When the H_i defect in silicon disulfide (P2_1/c) (under the most favorable growth conditions for the defect) is calculated with r2SCAN+rVV10 with HSE06 band edges, the ΔHf (EF = E_VBM + Eg/2) is 1.73 eV.
We ran r2SCAN with HSE06 band edges on the S_i defect in germanium disulfide (I-42d) (under the most favorable growth conditions for the defect) (remark: further charges may be stable) and found that its ΔHf (EF = E_VBM + Eg/2) is 0.97 eV.
We ran r2SCAN with HSE06 band edges on the Sr_i defect in Sr2Al2O5 (Ima2) (under the most favorable growth conditions for the defect) and found that its ΔHf (EF = E_VBM + Eg/2) is 2.83 eV.
When Sn vacancy in MgSn2O3 (Pnma) (site 4c at 0.36 0.25 0.83, in the growth that favours it most) is calculated with r2SCAN with HSE06 band edges, the ΔHf (EF = E_VBM + Eg/2) is 0.80 eV.
We ran r2SCAN with HSE06 band edges on the P_Si defect in CNAS (Ca3Al3NbSi2O14) (under the most favorable growth conditions for the defect) and found that its ΔHf (EF = E_VBM + Eg/2) is -0.66 eV.
When Li on Cu's site in Cu3N (Pm-3m) (in equilibrium with the phases into which the crystal would decompose) is calculated with r2SCAN with HSE06 band edges (remark: Its formation energy is below zero at every Fermi level, so either the crystal takes up this defect in bulk, or a competing phase that would limit it isn't listed), the ΔHf (EF = E_VBM + Eg/2) is -0.59 eV.
We ran r2SCAN with HSE06 band edges on the Se_P defect in MgP2 (P4_32_12) (8b lattice site, (x, y, z) = (0.02, 0.02, 0.63), growth limit where this defect forms most easily) and found that its ΔHf (EF = E_VBM + Eg/2) is 1.80 eV.
We ran r2SCAN with HSE06 band edges on Dy on Mg's site in brannerite-type MgV2O6 (C2/m) (in the growth that favours it most) (remark: further charges may be stable) and found that its ΔHf (EF = E_VBM + Eg/2) is 0.16 eV.
We ran r2SCAN with HSE06 band edges on the O_i defect in MgTi2O2(PO4)2 (P2_1/c) (under the most favorable growth conditions for the defect) and found that its ΔHf (EF = E_VBM + Eg/2) is 2.64 eV.
We ran r2SCAN with HSE06 band edges on the Ca_Mg defect in calcium magnesium silicide (Pnma) (under the most favorable growth conditions for the defect) and found that its ΔHf (EF = E_VBM + Eg/2) is 0.36 eV.
When the V_S defect in Ba2TiS4 (Pnma) (8d site (0.17, 0.51, 0.65), growth conditions most favorable to the defect) is calculated with r2SCAN+rVV10 with HSE06 band edges (remark: further charges may be stable; From another starting structure this defect rearranged the whole cell, so a lower form exists, its energies are upper limits, and its levels may be wrong), the ΔHf (EF = E_VBM + Eg/2) is 1.52 eV.
We ran r2SCAN+rVV10 with HSE06 band edges on the Mg_Al defect in AgZn2AlTe4 (I-42m) (under the most favorable growth conditions for the defect) and found that its ΔHf (EF = E_VBM + Eg/2) is 0.11 eV.
We ran r2SCAN with HSE06 band edges on the Na_Ca defect in Li4Ca2MgSi2N6 (C2/m) (under the most favorable growth conditions for the defect) (remark: further charges may be stable) and found that its ΔHf (EF = E_VBM + Eg/2) is 0.17 eV.
We ran r2SCAN+rVV10 with HSE06 band edges on Ac vacancy in Rb3Ac2BiS6 (C2/m) (in the growth that favours it most) (remark: further charges may be stable) and found that its ΔHf (EF = E_VBM + Eg/2) is 0.90 eV.
We ran r2SCAN+rVV10 with HSE06 band edges on the F_O defect in C16H12K2O6 (P2_1/c) (position 4e, fractional coordinates 0.08, 0.66, 0.32, with the crystal's decomposition phases as atomic reservoirs) and found that its ΔHf (EF = E_VBM + Eg/2) is 1.99 eV.
When the Al_Si defect in garnet-type Ca3In2Si3O12 (under the most favorable growth conditions for the defect) is calculated with r2SCAN with HSE06 band edges (remark: further charges may be stable), the ΔHf (EF = E_VBM + Eg/2) is 0.17 eV.
We ran r2SCAN with HSE06 band edges on the N_O defect in Li8Nb2O9 (P-1) (2i site at (0.1, 0.38, 0.66), under the growth conditions most favorable for the defect) (remark: further charges may be stable) and found that its ΔHf (EF = E_VBM + Eg/2) is 1.78 eV.
When the Si_V defect in Cu6NbVTe8 (P-42m) (under the most favorable growth conditions for the defect) is calculated with r2SCAN+rVV10 with HSE06 band edges (remark: further charges may be stable), the ΔHf (EF = E_VBM + Eg/2) is 0.96 eV.
We ran r2SCAN with HSE06 band edges on the Zn_i defect in CdZn4Se5 (I-4m2) (under the most favorable growth conditions for the defect) (remark: further charges may be stable) and found that its ΔHf (EF = E_VBM + Eg/2) is 1.37 eV.
When the V_O defect in Sb2OTe2 (C2/m) (under the most favorable growth conditions for the defect) is calculated with r2SCAN+rVV10 with HSE06 band edges (remark: further charges may be stable), the ΔHf (EF = E_VBM + Eg/2) is 0.69 eV.
We ran r2SCAN+rVV10 with HSE06 band edges on the B_Si defect in silicon diselenide (P2_1/c) (crystallographic site 4e at (0.16, 0.15, 0.28), synthesis conditions most favoring the defect) (remark: further charges may be stable) and found that its ΔHf (EF = E_VBM + Eg/2) is 0.15 eV.
When the Mo_Sc defect in scandium molybdate (Pbcn) (under the most favorable growth conditions for the defect) is calculated with r2SCAN with HSE06 band edges (remark: further charges may be stable), the ΔHf (EF = E_VBM + Eg/2) is -0.01 eV.
When the I_Se defect in GeAsSe (Pnna) (under the most favorable growth conditions for the defect) is calculated with r2SCAN+rVV10 with HSE06 band edges (remark: further charges may be stable), the ΔHf (EF = E_VBM + Eg/2) is 1.58 eV.
When the V_Se defect in Ge4SeS3 (P-1) (under the most favorable growth conditions for the defect) is calculated with r2SCAN+rVV10 with HSE06 band edges (remark: further charges may be stable), the ΔHf (EF = E_VBM + Eg/2) is 1.75 eV.
We ran r2SCAN+rVV10 with HSE06 band edges on the F_Se defect in orthorhombic BiSbSe3 (Wyckoff 4c, x = 0.37, y = 0.25, z = 0.56, in the chemical potential limit that most favors the defect) (remark: further charges may be stable) and found that its ΔHf (EF = E_VBM + Eg/2) is 0.35 eV.
When the P_S defect in KDyS2 (R-3m) (under the most favorable growth conditions for the defect) is calculated with r2SCAN+rVV10 with HSE06 band edges, the ΔHf (EF = E_VBM + Eg/2) is 1.31 eV.
We ran r2SCAN with HSE06 band edges on the Na_Ta defect in NaTa3O8 (Ibam) (8j site at (0.24, 0.26, 0), most favorable growth conditions for the defect) and found that its ΔHf (EF = E_VBM + Eg/2) is 5.19 eV.
We ran r2SCAN with HSE06 band edges on interstitial Ca in K2NiF4-type Ca2SiO4 (I4/mmm) (in the growth that favours it most) (remark: further charges may be stable) and found that its ΔHf (EF = E_VBM + Eg/2) is 5.78 eV.
We ran r2SCAN with HSE06 band edges on S on N's site in Y5ScN6 (C2/m) (site 8j at 0.24 0.34 0.75, in the growth that favours it most) and found that its ΔHf (EF = E_VBM + Eg/2) is -0.04 eV.
We ran r2SCAN with HSE06 band edges on the H_i defect in Zn4P6N12S (I-43m) (under the most favorable growth conditions for the defect) and found that its ΔHf (EF = E_VBM + Eg/2) is 1.86 eV.
We ran r2SCAN with HSE06 band edges on the V_F defect in weberite-type Ag2ZnAlF7 (crystallographic site 4e at (0, 0.25, 0.86), synthesis conditions most favoring the defect) and found that its ΔHf (EF = E_VBM + Eg/2) is 1.08 eV.
We ran r2SCAN with HSE06 band edges on interstitial Se in Zn3SeS2 (Cc) (in the growth that favours it most) and found that its ΔHf (EF = E_VBM + Eg/2) is 2.90 eV.